Calculated properties

Crystal & Symmetry & Functional & Result \\
\hline
tetragonal FeNi15Cu4 & P4/n & DFT-r2SCAN & cell volume (Z = 2) 430.8 Å³ \\
Ni2FeO2(BO3) & Pbam & r2SCAN+U & volume of the conventional unit cell 339.5 Å³; number of formula units Z 4 \\
orthorhombic MgCdZn2Se4 & Amm2 & MACE-MPA-0 (machine-learned potential) & conventional cell volume 417.7 Å³; number of formula units Z 2 \\
orthorhombic Tm2ZnS4 & Pnma & OFR2 & volume of the conventional unit cell (Z = 4) 631.4 Å³; volume per atom 22.55 Å³ \\
tetragonal Be2ZnHgS4 & P-42m & PET-OMAD-S (machine-learned potential) & volume of the conventional unit cell 142.4 Å³; number of formula units Z 1; volume per atom 17.80 Å³ \\
orthorhombic Pb6S2SeTe3 & Pmmm & DFT-HSE06 & unit cell volume 376.1 Å³; number of atoms in the cell 12 \\
rhombohedral RbAsTe2 & R3m & DFT-PBEsol & conventional cell volume (hexagonal axes, 12 atoms) 393.8 Å³; volume per atom 32.82 Å³ \\
orthorhombic ordered PbSn2Te0.5S0.5Se2 & Cmmm & PET-MAD-S 1.6 (machine-learned potential) & volume of the conventional unit cell 689.3 Å³; number of atoms in the cell 24; volume per atom 28.72 Å³ \\